Simulation summary

- Cl1 Cs2 I3 Zn1 (Immm, orthorhombic): PBEsol transverse speed of sound in a polycrystal 1.022 km/s, elastic Debye temperature 100.8 K
- Co2 Fe2 Ni1 (R3m, rhombohedral): PBEsol transverse speed of sound in a polycrystal 2.818 km/s, elastic Debye temperature 427.3 K
- Cd1 Lu1 N1 O1 (Pmma, orthorhombic): PBEsol transverse speed of sound in a polycrystal 2.172 km/s, elastic Debye temperature 294.6 K
- Pd1 Pt1 Si4 Zr4 (C2/m, monoclinic): PET-OMat-S (machine-learned potential) transverse speed of sound in a polycrystal 3.399 km/s, elastic Debye temperature 435.6 K